Fr2GeB4O9 in C2 | DFT (r2SCAN) | principal EFG component V_zz at the Ge site -6.09 ×10²¹ V/m² | asymmetry parameter η of the Ge EFG tensor 0.67 | unsigned quadrupole coupling constant (QCC) of Ge 28.9 MHz | highest-frequency Ge NQR line 4.63 MHz
B11 TiAg in P4/nmm | DFT (r2SCAN) | principal EFG component V_zz at the Ti site 2.65 ×10²¹ V/m² | asymmetry parameter η of the Ti EFG tensor 0.02 | unsigned quadrupole coupling constant (QCC) of Ti 15.9 MHz | highest-frequency Ti NQR line 3.40 MHz | principal EFG component V_zz at the Ag site -5.98 ×10²¹ V/m² | asymmetry parameter η of the Ag EFG tensor 0.02
LaPd₂GeSi in I4mm | DFT (r2SCAN) | principal EFG component V_zz at the La site -0.18 ×10²¹ V/m² | asymmetry parameter η of the La EFG tensor 0.00 | unsigned quadrupole coupling constant (QCC) of La 0.882 MHz | highest-frequency La NQR line 0.189 MHz | principal EFG component V_zz at the Pd site 2.06 ×10²¹ V/m² | asymmetry parameter η of the Pd EFG tensor 0.10
Cs₂AgClF₈ in Immm | DFT (r2SCAN) | principal EFG component V_zz at the Cl site -76.4 ×10²¹ V/m² | asymmetry parameter η of the Cl EFG tensor 0.00 | unsigned quadrupole coupling constant (QCC) of Cl 151 MHz | highest-frequency Cl NQR line 75.4 MHz